orthorhombic CdLi$_{2}$GeSe$_{2}$Te$_{2}$ in No. 40 by PET-OMAD-S+D3(BJ) (machine-learned potential) → highest zone-centre vibration of the computed cell 434.8 cm⁻¹, energy relative to the Fmm2 order 99.11 meV/atom